Simulation summary

When LiYF4 (I41/a) (temperature: 300) is calculated with Boltzmann equation in PET-MAD, on a structure that the potential relaxed and DFT didn't, the directionally averaged lattice contribution to the thermal conductivity at 300 K (MLFF + BTE) is 5.69 W m⁻¹ K⁻¹, the lattice contribution to the thermal conductivity at 300 K, maximum over all directions (Boltzmann transport, machine-learnt potential) is 6.53 W m⁻¹ K⁻¹, the lattice contribution to the thermal conductivity at 300 K, minimized over direction (Boltzmann equation, ML interatomic potential) is 5.27 W m⁻¹ K⁻¹, the κL,max/κL,min at 300 K (MLIP, BTE) is 1.24, the average isotopically pure lattice thermal conductivity at 300 K (BTE, machine-learning potential) is 5.71 W m⁻¹ K⁻¹ and the average phonon linewidth-to-frequency ratio at 300 K from the Boltzmann transport equation with a machine-learned interatomic potential is 2.11 %. When LiYF4 (I41/a) is measured, the thermal conductivity is 6 W/(m K) (scheelite, 300 K). When trigonal BaNi₂F₆ (P3̄1m) (temperature: 300, grain: 50) is calculated with Boltzmann equation in PET-OMat, on a structure that the potential relaxed and DFT didn't (remark: without scattering by spins), the directionally averaged lattice contribution to the thermal conductivity at 300 K (MLFF + BTE) is 2.74 W m⁻¹ K⁻¹, the lattice contribution to the thermal conductivity at 300 K, maximum over all directions (Boltzmann transport, machine-learnt potential) is 2.90 W m⁻¹ K⁻¹, the lattice contribution to the thermal conductivity at 300 K, minimized over direction (Boltzmann equation, ML interatomic potential) is 2.43 W m⁻¹ K⁻¹, the κL,max/κL,min at 300 K (MLIP, BTE) is 1.19, the average isotopically pure lattice thermal conductivity at 300 K (BTE, machine-learning potential) is 2.75 W m⁻¹ K⁻¹ and the phonon thermal conductivity along a at 300 K from the BTE with MLIP force constants is 2.90 W m⁻¹ K⁻¹. We ran Boltzmann equation in PET-MAD, on a structure that the potential relaxed and DFT didn't on Rb2Hf6O13 (C2/m) (temperature: 300) and found that its directionally averaged lattice contribution to the thermal conductivity at 300 K (MLFF + BTE) is 2.76 W m⁻¹ K⁻¹, its average phonon linewidth-to-frequency ratio at 300 K from the Boltzmann transport equation with a machine-learned interatomic potential is 2.12 % and its wave-like tunneling fraction of κL at 300 K from the Boltzmann transport equation with a machine learning potential is 11.67 %. We ran Boltzmann equation in PET-MAD, on a structure that the potential relaxed and DFT didn't on tetragonal MgPd₈ (I4/mmm) (temperature: 300) (remark: without scattering by electrons; metallic, and in good metals electrons carry most of the heat; the lattice part leaves out scattering by electrons, so may be too high) and found that its directionally averaged lattice contribution to the thermal conductivity at 300 K (MLFF + BTE) is 4.97 W m⁻¹ K⁻¹, its lattice contribution to the thermal conductivity at 300 K, maximum over all directions (Boltzmann transport, machine-learnt potential) is 5.53 W m⁻¹ K⁻¹, its lattice contribution to the thermal conductivity at 300 K, minimized over direction (Boltzmann equation, ML interatomic potential) is 4.70 W m⁻¹ K⁻¹, its κL,max/κL,min at 300 K (MLIP, BTE) is 1.18, its average isotopically pure lattice thermal conductivity at 300 K (BTE, machine-learning potential) is 5.05 W m⁻¹ K⁻¹ and its phonon thermal conductivity along a at 300 K from the BTE with MLIP force constants is 4.70 W m⁻¹ K⁻¹. We ran Boltzmann equation in PET-MAD, on a structure that the potential relaxed and DFT didn't on trigonal Li₅BaYCdBiSb₃ (P3m1) (temperature: 300) and found that its directionally averaged lattice contribution to the thermal conductivity at 300 K (MLFF + BTE) is 0.85 W m⁻¹ K⁻¹, its lattice contribution to the thermal conductivity at 300 K, maximum over all directions (Boltzmann transport, machine-learnt potential) is 0.97 W m⁻¹ K⁻¹, its lattice contribution to the thermal conductivity at 300 K, minimized over direction (Boltzmann equation, ML interatomic potential) is 0.61 W m⁻¹ K⁻¹, its κL,max/κL,min at 300 K (MLIP, BTE) is 1.60, its average isotopically pure lattice thermal conductivity at 300 K (BTE, machine-learning potential) is 0.86 W m⁻¹ K⁻¹ and its average phonon linewidth-to-frequency ratio at 300 K from the Boltzmann transport equation with a machine-learned interatomic potential is 7.05 %. When AgGaS2 (I-42d) (temperature: 300) is calculated with Boltzmann equation in PET-MAD, on a structure that the potential relaxed and DFT didn't, the directionally averaged lattice contribution to the thermal conductivity at 300 K (MLFF + BTE) is 0.992 W m⁻¹ K⁻¹, the lattice contribution to the thermal conductivity at 300 K, maximum over all directions (Boltzmann transport, machine-learnt potential) is 1.05 W m⁻¹ K⁻¹, the lattice contribution to the thermal conductivity at 300 K, minimized over direction (Boltzmann equation, ML interatomic potential) is 0.88 W m⁻¹ K⁻¹, the κL,max/κL,min at 300 K (MLIP, BTE) is 1.18, the average isotopically pure lattice thermal conductivity at 300 K (BTE, machine-learning potential) is 1.00 W m⁻¹ K⁻¹ and the average phonon linewidth-to-frequency ratio at 300 K from the Boltzmann transport equation with a machine-learned interatomic potential is 4.06 %. In experiments on AgGaS2 (I-42d), the thermal conductivity is 1.5 W/(m K) (chalcopyrite). We ran Boltzmann equation in PET-MAD, on a structure that the potential relaxed and DFT didn't on tetragonal MgSe (P4₂/mnm) (temperature: 300) and found that its directionally averaged lattice contribution to the thermal conductivity at 300 K (MLFF + BTE) is 9.93 W m⁻¹ K⁻¹, its lattice contribution to the thermal conductivity at 300 K, maximum over all directions (Boltzmann transport, machine-learnt potential) is 12.23 W m⁻¹ K⁻¹, its lattice contribution to the thermal conductivity at 300 K, minimized over direction (Boltzmann equation, ML interatomic potential) is 8.78 W m⁻¹ K⁻¹, its κL,max/κL,min at 300 K (MLIP, BTE) is 1.39, its average isotopically pure lattice thermal conductivity at 300 K (BTE, machine-learning potential) is 10.42 W m⁻¹ K⁻¹ and its average phonon linewidth-to-frequency ratio at 300 K from the Boltzmann transport equation with a machine-learned interatomic potential is 1.14 %. We ran Boltzmann equation in PET-MAD, on a structure that the potential relaxed and DFT didn't on orthorhombic BiCuO₂ (Pbca) (temperature: 300) and found that its directionally averaged lattice contribution to the thermal conductivity at 300 K (MLFF + BTE) is 1.62 W m⁻¹ K⁻¹, its lattice contribution to the thermal conductivity at 300 K, maximum over all directions (Boltzmann transport, machine-learnt potential) is 1.87 W m⁻¹ K⁻¹, its lattice contribution to the thermal conductivity at 300 K, minimized over direction (Boltzmann equation, ML interatomic potential) is 1.43 W m⁻¹ K⁻¹, its κL,max/κL,min at 300 K (MLIP, BTE) is 1.30, its average isotopically pure lattice thermal conductivity at 300 K (BTE, machine-learning potential) is 1.63 W m⁻¹ K⁻¹ and its average phonon linewidth-to-frequency ratio at 300 K from the Boltzmann transport equation with a machine-learned interatomic potential is 3.38 %. When cubic ZnAl₂O₄ (Fd3̄m) (temperature: 300) is calculated with Boltzmann equation in PET-MAD, on a structure that the potential relaxed and DFT didn't, the directionally averaged lattice contribution to the thermal conductivity at 300 K (MLFF + BTE) is 25.79 W m⁻¹ K⁻¹, the lattice contribution to the thermal conductivity at 300 K, maximum over all directions (Boltzmann transport, machine-learnt potential) is 25.79 W m⁻¹ K⁻¹, the lattice contribution to the thermal conductivity at 300 K, minimized over direction (Boltzmann equation, ML interatomic potential) is 25.79 W m⁻¹ K⁻¹, the κL,max/κL,min at 300 K (MLIP, BTE) is 1.00, the average isotopically pure lattice thermal conductivity at 300 K (BTE, machine-learning potential) is 26.56 W m⁻¹ K⁻¹ and the average phonon linewidth-to-frequency ratio at 300 K from the Boltzmann transport equation with a machine-learned interatomic potential is 0.85 %. Experiment gives it a thermal conductivity of 27.3 W/(m K) (ceramic, 97.0% dense, xenon flash). We ran Boltzmann equation in PET-MAD, on a structure that the potential relaxed and DFT didn't on hexagonal CaO (P6₃/mmc) (temperature: 300, grain: 20) and found that its directionally averaged lattice contribution to the thermal conductivity at 300 K (MLFF + BTE) is 41.24 W m⁻¹ K⁻¹, its lattice contribution to the thermal conductivity at 300 K, maximum over all directions (Boltzmann transport, machine-learnt potential) is 57.20 W m⁻¹ K⁻¹, its lattice contribution to the thermal conductivity at 300 K, minimized over direction (Boltzmann equation, ML interatomic potential) is 33.26 W m⁻¹ K⁻¹, its κL,max/κL,min at 300 K (MLIP, BTE) is 1.72, its average isotopically pure lattice thermal conductivity at 300 K (BTE, machine-learning potential) is 42.36 W m⁻¹ K⁻¹ and its average phonon linewidth-to-frequency ratio at 300 K from the Boltzmann transport equation with a machine-learned interatomic potential is 1.23 %. In the lab, CaO (Fm-3m) shows a thermal conductivity of 14 W/(m K) (ceramic, pore-free). We ran Boltzmann equation in PET-MAD, on a structure that the potential relaxed and DFT didn't on CuPdO2 (Pmmm) (temperature: 300) and found that its directionally averaged lattice contribution to the thermal conductivity at 300 K (MLFF + BTE) is 41.72 W m⁻¹ K⁻¹, its lattice contribution to the thermal conductivity at 300 K, maximum over all directions (Boltzmann transport, machine-learnt potential) is 58.60 W m⁻¹ K⁻¹, its lattice contribution to the thermal conductivity at 300 K, minimized over direction (Boltzmann equation, ML interatomic potential) is 31.79 W m⁻¹ K⁻¹, its κL,max/κL,min at 300 K (MLIP, BTE) is 1.84, its average isotopically pure lattice thermal conductivity at 300 K (BTE, machine-learning potential) is 44.32 W m⁻¹ K⁻¹ and its average phonon linewidth-to-frequency ratio at 300 K from the Boltzmann transport equation with a machine-learned interatomic potential is 0.85 %. We ran Boltzmann equation in PET-MAD, on a structure that the potential relaxed and DFT didn't on PbAl2O4 (Ama2) (temperature: 300) and found that its directionally averaged lattice contribution to the thermal conductivity at 300 K (MLFF + BTE) is 2.51 W m⁻¹ K⁻¹, its lattice contribution to the thermal conductivity at 300 K, maximum over all directions (Boltzmann transport, machine-learnt potential) is 3.26 W m⁻¹ K⁻¹, its lattice contribution to the thermal conductivity at 300 K, minimized over direction (Boltzmann equation, ML interatomic potential) is 2.09 W m⁻¹ K⁻¹, its κL,max/κL,min at 300 K (MLIP, BTE) is 1.56, its average isotopically pure lattice thermal conductivity at 300 K (BTE, machine-learning potential) is 2.52 W m⁻¹ K⁻¹ and its average phonon linewidth-to-frequency ratio at 300 K from the Boltzmann transport equation with a machine-learned interatomic potential is 2.91 %. When ZnGe3Si4As2 (I-4m2) (temperature: 300) is calculated with Boltzmann equation in PET-MAD, on a structure that the potential relaxed and DFT didn't, the directionally averaged lattice contribution to the thermal conductivity at 300 K (MLFF + BTE) is 37.92 W m⁻¹ K⁻¹, the lattice contribution to the thermal conductivity at 300 K, maximum over all directions (Boltzmann transport, machine-learnt potential) is 44.66 W m⁻¹ K⁻¹, the lattice contribution to the thermal conductivity at 300 K, minimized over direction (Boltzmann equation, ML interatomic potential) is 24.44 W m⁻¹ K⁻¹, the κL,max/κL,min at 300 K (MLIP, BTE) is 1.83, the average isotopically pure lattice thermal conductivity at 300 K (BTE, machine-learning potential) is 43.08 W m⁻¹ K⁻¹ and the average phonon linewidth-to-frequency ratio at 300 K from the Boltzmann transport equation with a machine-learned interatomic potential is 0.31 %.